Calculated properties

monoclinic K₃VMo₃O₁₃·2H₂O (C2/m) by HSE06 -> theoretical direct band gap 4.46 eV, theoretical band gap including spin-orbit coupling 4.46 eV
orthorhombic KAuSn (Pnma) by r2SCAN -> average volume per atom 26.8 Å³ per atom
rhombohedral Ti₈C₄N (R-3m) by r2SCAN -> heat of formation -1.02 eV per atom
monoclinic Y₅Co₄ (C2/m) by r2SCAN (remark: metallic, and in good metals electrons carry most of the heat) -> K/G 3.05, speed of longitudinal sound waves 3.89 km/s, S-wave velocity VS 1.86 km/s, Debye velocity 2.09 km/s, Debye temp. 222 K, theoretical minimum κL 0.54 W/mK